Formula & Space group & Case & Functional & Remark & Result \\
\hline
melt-quenched amorphous Al–Hf–O (25 at.% Al, 12.5 at.% Hf and 62.5 at.% O) & - & electrons trapped by the film itself, average over sites & HSE06 & this method missed its lab check; a learned potential made the glass & unrelaxed charge transition level from E$_{VBM}$, -1 → 0 in the -1 geometry 3.67 eV; E$_{CBM}$ − ε$_{vert}$(-1→0) 2.06 eV; unrelaxed charge transition level from E$_{VBM}$, -2 → -1 in the -2 geometry 3.56 eV; E$_{CBM}$ − ε$_{vert}$(-2→-1) 2.17 eV \\
α-silicon nitride & P31c & vanadium atom occupying a silicon lattice site, Wyck. 6c, x/a = 0.08, y/b = 0.51, z/c = 0 & r2SCAN with HSE06 band edges & - & full width at half maximum of the emission band at 300 K for electron capture at charge 0 0.64 eV \\
Fm-3m Pt(110) on Pn-3m Ag2O(110) & - & - & r2SCAN+rVV10 & - & shortest distance across the interface 2.02 Å; interface dipole potential 1.16 eV \\
CdP$_8$Zn & P-1 & - & HSE06 & doubtful: it includes the strain energy of another functional's geometry & heat of formation -0.12 eV/atom \\